Calculated properties

Q: What does r2SCAN give for CaPt2Al9 (I41/amd)?
A: The principal component of the electric field gradient at the calcium site is -0.34 ×10²¹ V/m², the ηQ(Ca) is 0.00, the abs(CQ) for Ca is 0.339 MHz and the highest-frequency Ca NQR line is 0.073 MHz.

Task: estimate the PBEsol result for Ta4Mo5 (I4/mmm).
Answer: density of electronic states g(E) within roughly 0.2 eV on either side of the Fermi level 0.594 states/eV per atom, Hill shear modulus 101.5 GPa, isotropic Young's modulus in the Voigt–Reuss–Hill (VRH) scheme 267.8 GPa, elastic tensor component C11 410.6 GPa, elastic tensor component C12 171.3 GPa and elastic tensor component C13 158.7 GPa